## cubic BaTiO3
vdW-DF3-opt2 results
elastic stiffness c33: 310 GPa
elastic stiffness c44: 126 GPa
elastic stiffness c66: 126 GPa
measured: C44 119 GPa (cubic)

## YPd6Cu (P4/mmm, no. 123)
r2SCAN results
imaginary part of the interband dielectric function at 0.5 eV: 85
imaginary part of the interband dielectric function at 0.75 eV: 55
imaginary part of the interband dielectric function at 1 eV: 31
imaginary part of the interband dielectric function at 1.25 eV: 22
imaginary part of the interband dielectric function at 1.5 eV: 19
imaginary part of the interband dielectric function at 2 eV: 16

## ZnIn4Ga5 (C2, no. 5)
r2SCAN results
L* (CIELAB colour): 95
color coordinate a*: 0.00
b* (CIELAB color): 0.00
metric chroma C*ab: 0.00

## ordered SrHf0.5Zr0.5O3 (Fm-3m, no. 225)
r2SCAN results
first-order pressure coefficient of the electronic gap: 14.2 meV/GPa
calculated band gap volume deformation potential: -2.43 eV
calculated volume deformation potential of the minimum direct band gap: -2.43 eV
K: 170 GPa

## Ag3AlTe4 (I-42m, no. 121)
HSE06 results
calculated bandgap energy: 0.0 eV

## Ag5Al (P-62m)
r2SCAN results
ρλ along the worst axis: 12.0 ×10⁻¹⁶ Ω m²

## KLiMgBr4 (P2_1/m, no. 11)
r2SCAN+rVV10 results
electron effective mass m*: 0.37 m_e

## Y2Pt3Ga5 (Cmc2_1, no. 36)
r2SCAN results
avg. Bader vol. (Y): 14.7 Å3
avg. Bader vol. (Pt): 24.6 Å3
avg. Bader vol. (Ga): 15.3 Å3

## K2NaAlAs2 (Ibam, no. 72)
r2SCAN+rVV10 results
As 4p-band center vs. VBM (occupied states): -1.46 eV

## Cu2CdSnSe2S2 (C2, no. 5)
HSE06 with spin–orbit coupling results
intrinsic electrical conductivity divided by the relaxation time at 600 K: 0.0012 ×10¹⁸ per Ω m s

## Li3PaZr2S6 (C2/m)
HSE06 results
calculated bandgap energy: 0.0 eV

## Sr3Ni2Cu2As4 (P-3m1)
r2SCAN results
reflectance at 450 nm: 33 %
reflectance at 550 nm: 34 %
reflectance at 633 nm: 27 %
reflectance at 650 nm: 28 %

## HfSe2(0001) deposited on Ta2O5(110)
r2SCAN+rVV10 results
separation work: 0.413 J/m²
minimum interfacial distance: 2.91 Å
interface dipole potential step ΔV: -0.896 eV

## Rb3Ca2US6 (C2/m)
r2SCAN+rVV10 results
EFG tensor eigenvalue Vzz for Ca: 1.06 ×10²¹ V/m²
ηQ(Ca): 0.16
size of the Ca NMR quadrupolar coupling CQ: 1.05 MHz
highest Ca NQR frequency: 0.223 MHz

## TlCu2AsS4 (Ama2, no. 40)
HSE06 results
calculated bandgap energy: 2.0 eV

## Gd2MoO6 (C2/c, no. 15), Gd_Mo + Mo_Gd antisite pair, charge: 0
r2SCAN results
formation energy of a close antisite pair: 2.42 eV